DFT results

r2SCAN+D3(BJ) gives InGa5Se5S (Cm, no. 8) a minimum first-shell coordination distance d_min of Se of 2.449 Å and a longest Se–X distance (X = first-shell neighbor) of 2.636 Å.